Crystal, Symmetry, System, Theory, Theoretical band gap Eg [eV]
WCo3, Pmmn, "(100) surface, 4.0 Å film", HSE06 hybrid DFT, 0.00